First-principles data

At the r2SCAN+rVV10 level, LaSc₂NbS₆ in No. 63 (no spin) shows a formation enthalpy of -2.03 eV/atom.

At the BEEF-vdW level, Sc₃Mo₄(100) surface in No. 139 (7.9 Å film) shows a D(E) averaged from about 0.2 eV below to about 0.2 eV above E_F of 1.573 states/eV per atom.

According to vdW-DF-cx, ilmenite-type CaSnO₃ has a calculated minimum direct energy gap of 3.490 eV.

At the DFT (r2SCAN) level, Ti3Pt2Ga in P4/mmm shows an absorption cross section per particle volume (C_abs/V) for a small sphere immersed in water, 400 to 700 nm of 13 μm²/μm³ and an absorption cross section per particle volume (C_abs/V) for a small sphere immersed in water, 700 to 1350 nm of 4.1 μm²/μm³.